Computed values

DFT (PBE) gives Ti3NiPd2Ge3 (Amm2) a unit cell volume of 274.6 Å³ and a number of atoms in the cell of 18. MACE-MPA-0 (machine-learned potential) predicts that SrCaSn2O6 (I-42m) has a unit cell volume of 266.8 Å³ and a number of formula units Z of 2. DFT (PBEsol) predicts that Rb2TeBrF6 (Fm-3m) has a unit cell volume (40 atoms) of 954.5 Å³. HSEsol predicts that ZnBaOTe (P6_3mc) has a unit cell volume (8 atoms) of 200.5 Å³. rev-vdW-DF2 predicts that PbZnO2 (P4mm) has a unit cell volume (4 atoms) of 65.46 Å³. r²SCAN+rVV10 gives BiBa4SbO (Cmcm) a unit cell volume (28 atoms) of 1020 Å³. r²SCAN+rVV10 predicts that α-BaSnP2O8 has a unit cell volume of 333.8 Å³ and a number of atoms in the cell of 24. r²SCAN+rVV10 predicts that tin(II) oxide (Pca2_1) has a unit cell volume of 152.2 Å³ and a number of atoms in the cell of 8. rVV10 predicts that ordered SiSe1.75S0.25 (P3m1) has a unit cell volume (12 atoms) of 262.8 Å³. HISS gives K2Na2TiTe4 (C222) a unit cell volume (Z = 2) of 758.3 Å³. HSE06 hybrid DFT predicts that Pb2CaTe3 (I4/mmm) has a unit cell volume of 408.2 Å³ and a number of formula units Z of 2. HSEsol predicts that Ti6TaZr (Amm2) has a unit cell volume (Z = 2) of 280.9 Å³ and a volume per atom of 17.56 Å³.